With DFT (r2SCAN), we obtain for BaNiCuGe2 (I-4m2, tetragonal) a hyperbolic window width of 0.00 eV and a ⟨ε_2^inter⟩ (800–2500 nm) of 20.

Calculations on LaZn3N3 (P63/mmc) with r2SCAN shifted to the HSE06 gap yield a n_o(589 nm) of 2.93 and an index of refraction for c-polarized light (589 nm) of 2.79.